Computed values

Compound; Symmetry; Theory; RPA underestimate of E_coh [eV per atom]
Mg2NCl; R-3m; derived from diffusion Monte Carlo on cohesion (with LDA's fixed nodes) and from the RPA on formation and cohesion (on r²SCAN's orbitals); 0.10
Ba3Si6O9N4; P3; derived from diffusion Monte Carlo on cohesion (with LDA's fixed nodes) and from the RPA on formation and cohesion (on r²SCAN's orbitals); 0.25
monoclinic As2Te3; -; derived from diffusion Monte Carlo on cohesion (with LDA's fixed nodes) and from the RPA on formation and cohesion (on r²SCAN's orbitals); 0.13